Computed values

Q: What does r2SCAN give for monoclinic Gd2Pd2O7 (gadolinium palladium oxide) [P2_1, #4]?
A: The unit cell volume (Z = 4) is 539.0 Å³ and the volume per atom is 12.25 Å³.

Q: What does WC give for cubic TaO (tantalum oxide) [Pm-3m, #221]?
A: The unit cell volume is 74.16 Å³, the number of atoms in the cell is 6 and the volume per atom is 12.36 Å³.

Q: What does PBE give for cubic intermetallic Y3Sn [Pm-3m, #221]?
A: The unit cell volume (Z = 1) is 113.0 Å³.

Q: What does r2SCAN+U give for trigonal LaCoIrO6 (lanthanum cobalt iridium oxide) [P312, #149]?
A: The unit cell volume (9 atoms) is 115.1 Å³.

Task: estimate the r2SCAN result for Y3PdAg2In3 [P-62m].
Answer: unit cell volume 203.8 Å³ and number of formula units Z 1

Q: What does PBE give for (H3O)LuF4 [Cc]?
A: The unit cell volume is 374.4 Å³ and the number of atoms in the cell is 36.

Task: estimate the HSE06 result for cubic Pd5O8 (palladium oxide) [F-43m, #216].
Answer: unit cell volume (Z = 4) 654.2 Å³

Task: estimate the HISS result for tetragonal intermetallic HfZr2Au [P4/mmm, #123].
Answer: unit cell volume (4 atoms) 86.04 Å³ and volume per atom 21.51 Å³

Task: estimate the HSE06 result for tetragonal intermetallic Ba4AuGa [P4/mmm, #123].
Answer: unit cell volume 265.2 Å³ and number of atoms in the cell 6

Q: What does PBE give for LuZrNS [R3m]?
A: The unit cell volume (hexagonal axes, 12 atoms) is 187.4 Å³ and the volume per atom is 15.62 Å³.

Task: estimate the r2SCAN result for ReMn3As4 [Pm].
Answer: unit cell volume (Z = 1) 134.2 Å³ and volume per atom 16.78 Å³

Task: estimate the r2SCAN result for Ba2TaMoO6 [P4/mmm].
Answer: unit cell volume 136.7 Å³ and number of formula units Z 1